First-principles data

At the r2SCAN+U+rVV10 level, Ba5SrNd2Fe4O15 (space group Cc) shows a density of 6.11 g/cm3 and an energy above the lowest-energy combination of other phases of -15 meV/atom. According to r2SCAN+rVV10, HfBeSi (space group P-6m2) has a density of 8.55 g/cm3, an energy above the lowest-energy combination of other phases of -88 meV/atom, a cohesive energy per atom of 5.83 eV per atom and a total DOS at the Fermi energy of 0.09 per eV per atom. At the r2SCAN level, AlBe4Pd (space group F-43m) shows a density of 4.75 g/cm3, an energy above the lowest-energy combination of other phases of -44 meV/atom, a cohesive energy per atom of 4.19 eV per atom and a total DOS at the Fermi energy of 0.17 per eV per atom. At the r2SCAN+rVV10 level, Ti4AgTe8 (space group F-43m) shows a density of 6.01 g/cm3.